Computed values

## TiTcO4 in I41md, No. 109, start: r²SCAN
spin-polarised G0W0 from r²SCAN (with r²SCAN+U's spin-orbit coupling added) results
splitting between majority- and minority-spin CBMs in r²SCAN-based G0W0 with spin-orbit interaction: 0.00 eV
energy of the lowest unoccupied d level above the conduction band minimum (G0W0 on r2SCAN, with SOC): 0.00 eV

## CuMnO3 in P-1, No. 2, start: r²SCAN
spin-polarised G0W0 from r²SCAN (with r²SCAN+U's spin-orbit coupling added) results
splitting between majority- and minority-spin CBMs in r²SCAN-based G0W0 with spin-orbit interaction: 1.00 eV
energy of the lowest unoccupied d level above the conduction band minimum (G0W0 on r2SCAN, with SOC): 0.00 eV